Computed values

InHf₃N₄ in Pm3̄m by BLYP (remark: doubtful: it includes the strain energy of another functional's geometry) => mixing energy relative to HfN and InN in the Fm3̄m structure 116.2 meV/atom